La4ThP3S2 in I4/mmm; DFT-r2SCAN; total magnetic moment 0.00 μB per formula unit
MnFe3B in Amm2; DFT-r2SCAN; total magnetic moment 0.00 μB per formula unit
La2FeCoO6 in C2/m; LAK; total magnetic moment 4.97 μB per formula unit
ScFePt2 in I4/mmm; DFT-r2SCAN; total magnetic moment 3.1 μB per formula unit